Calculated properties

- hexagonal HfNbMn$_{3}$Fe in P6$_{3}$mc: r2SCAN net moment 0.00 μB/formula unit
- triclinic NiHf$_{3}$O$_{8}$ in P1: r2SCAN magnetic moment 0.00 μB per formula unit
- rhombohedral Al$_{2}$Hf$_{5}$N$_{3}$ in R-3m: r2SCAN total magnetic moment per formula unit 0.00 μB
- monoclinic Fe$_{7}$Ge$_{3}$S$_{13}$ in Cc: r2SCAN total spin moment 4.00 μB/formula unit
- monoclinic NaInGe$_{2}$N$_{4}$ in Pc: r2SCAN total spin moment per formula unit 0.00 μB
- orthorhombic SrTi$_{2}$O$_{5}$ in Cmcm: r2SCAN total spin moment 0.00 μB/formula unit
- orthorhombic Ti$_{4}$BN$_{2}$ in Cmcm: PBEsol magnetic moment per formula unit 0.00 μB
- ZrHSe in R-3m: r2SCAN magnetic moment per formula unit 0.00 μB